Calculated properties

Mn2Fe3Al3 in #71 | MACE-MPA-0 (machine-learned potential) | unit cell volume 186.4 Å³ | number of formula units Z 2